crystal	symmetry	system	method	remark	result	measured
CrCuTe4	P2/m, #10	biaxial ε∥ = -1.5%, (100) plane	r2SCAN+rVV10	-	net moment 0.47 μB per atom	-
anti-Th3P4-type Gd4Sb3	-	Sb-121 Moessbauer spectrometry	r2SCAN+rVV10	-	isomer shift against InSb (Sb) 1.61 mm/s; quadrupole coupling (Sb) -2.95 mm/s; field gradient Vzz (Sb) 6.72 ×10²¹ V/m²; field gradient's asymmetry (Sb) 0.00	-
MnFe5Ni6	Cmmm, #65	-	DFT (r2SCAN)	-	states at the Fermi level per eV per atom of its element (Mn 3d) 0.37; states at the Fermi level per eV per atom of its element (Fe 3d) 0.78; states at the Fermi level per eV per atom of its element (Ni 3d) 0.41	-
Nb4Ni3Rh	Pmmm	-	hybrid DFT (HSE06)	-	theoretical band gap 0.00 eV	-
LiRhPtGa	F-43m	-	DFT (r2SCAN)	-	plasma frequency 6.46 eV; rms Fermi velocity 8.83 ×10⁵ m/s; resistivity times mean free path 10.8 ×10⁻¹⁶ Ω m²	-
TlInI2	Amm2, #38	-	r2SCAN+rVV10	-	distance to the next valence band 0.88 eV	-
Hf3AgC	Cmcm	-	DFT (r2SCAN)	-	states at the Fermi level per eV per atom of its element (Hf 5d) 0.69; states at the Fermi level per eV per atom of its element (Ag 4d) 0.077; states at the Fermi level per eV per atom of its element (C 2p) 0.065	-
ScSi on c-BN(001)	-	-	DFT (r2SCAN)	-	interface energy 1.60 J/m²	-
ordered Sc0.5Ga0.25Al0.25N	I-4, #82	-1.5% uniaxial strain parallel to [110]	DFT-PBEsol	-	energy relative to the unstrained cell 1.151 meV/atom; uniaxial stress, positive in tension -2.010 GPa	-
Ni3Cu	Pm-3m	-	DFT (r2SCAN)	-	shear modulus 88.1 GPa; Young's modulus 231 GPa; Poisson ratio 0.31; density 9.30 g/cm³; hydrostatic bulk modulus 206 GPa; universal anisotropy index 1.3	-
La5Zn2Sn	I4/mcm, #140	-	DFT (r2SCAN)	-	theoretical band gap 0.00 eV	-
K2Co3(P2O7)2·2H2O	P2_1/c, #14	-	hybrid DFT (HSE06)	-	theoretical band gap 4.78 eV	-
C15 NbCr2	-	substitutional Ir on the Cr site, 1 out of 16	vdW-DF2	-	density of states within about 0.4 eV of the Fermi level 1.298 states/eV per atom	-
V5SiC2	I4/mcm, #140	dilute limit of Ba doping	DFT (r2SCAN)	it replaces V	heat of solution at saturation 8.70 eV; change of volume 15.3 Å³ per solute atom	-
WAlSi	P3212	-	DFT (r2SCAN)	-	unscreened plasma energy of free electrons 3.16 eV; least unscreened plasma energy over polarisations 2.56 eV; lowest plasmon 21.51 eV; sunlight absorbed by an opaque piece 56 %; daylight through a 10 nm film 27 %; width of hyperbolic range 0.00 eV	-
Co3Fe2Pt	P3m1, #156	-	MACE-MPA-0 (machine-learned potential)	-	energy of formation 0.06 eV per atom	-
Na2ZnSn2S6	Fdd2, #43	-	hybrid DFT (HSE06)	-	theoretical least direct gap 2.89 eV	band gap 2.71 eV (orthorhombic)
ZrAuRh	I4mm, #107	-	DFT (r2SCAN)	-	lowest optical phonon at the zone centre (negative if imaginary) 111.0 cm⁻¹	-
ordered AgAlTe1.5S0.5	C2, #5	substitutional N on the Te site, Wyck. 2a, frac. coords. 0 0.7 0	hybrid DFT (HSE06)	-	transition level above valence band (0/-1) 0.07 eV; transition level below conduction band (0/-1) 2.09 eV	-
ordered K0.5Na0.5BaBr3	R3, #146	biaxial ε∥ = +0.75%, (0001) plane	DFT-PBEsol	-	energy relative to the unstrained cell 0.285 meV/atom; mean in-plane stress, positive in tension 0.160 GPa	-
RhSF	P3m1, #156	substitutional Ni on the Rh site	r2SCAN+rVV10 with HSE06 band edges	further charges may be stable	transition level above valence band (+1/0) 0.77 eV; transition level below conduction band (+1/0) 1.28 eV; transition level above valence band (0/-1) 1.24 eV; transition level below conduction band (0/-1) 0.81 eV	-
Y3NiPt8	Cm	-	DFT (r2SCAN)	-	mean Bader charge (Y) 1.82 e; mean Bader charge (Ni) 0.16 e; mean Bader charge (Pt) -0.70 e	-
Ho2Pd2In	P4/mbm, #127	-	DFT (r2SCAN)	-	width of hyperbolic range 0.00 eV; mean interband ε2 from 800 to 2500 nm 42	-
MgHfPd	P4/nmm, #129	-	hybrid DFT (HSE06)	without LO-TO splitting	top optical phonon 284 cm⁻¹	-
PtPd5Ag4	P4/mmm	(110) surface, 7.9 Å film	hybrid DFT (HSE06)	-	theoretical band gap 0.00 eV	-
(001) Zr2Ti2N3 surface	C2/m, #12	15.3-Å-thick slab	hybrid DFT (HSE06)	-	density of states within about 0.2 eV of the Fermi level 0.353 states/eV per atom	-
Sr4BiNTe	I4mm, #107	-	r2SCAN+rVV10	-	hole mass (in the ab plane) 0.65 m_e; hole mass (along c) 2.0 m_e	-
Ca3MgO	Pm-3m	(210) surface	DFT (r2SCAN)	-	work function 2.93 eV	-
CsAuSe4	Cmcm, #63	-	r2SCAN+rVV10	-	energy above hull 64 meV/atom; cohesive energy 2.98 eV/atom; density 5.21 g/cm³; formation energy with spin-orbit coupling -0.413 eV/atom	-
ZrRu2Sn	Fm-3m, #225	+1% (001) biaxial strain, out-of-plane dimension fixed	DFT-PBEsol	-	density of states within about 0.2 eV of the Fermi level 0.113 states/eV per atom; energy relative to the unstrained cell 4.949 meV/atom; mean in-plane stress, positive in tension 4.733 GPa	-
perovskite NaOsO3	-	-	DFT (r2SCAN)	-	vibrational free energy (50 K) 64 meV/atom; vibrational free energy (100 K) 62 meV/atom; vibrational free energy (200 K) 54 meV/atom; vibrational free energy (298 K) 37 meV/atom; vibrational free energy (600 K) -51 meV/atom; vibrational free energy (1000 K) -223 meV/atom	-
YHfIr2	Immm, #71	-	HSE12s	-	theoretical band gap 0.00 eV	-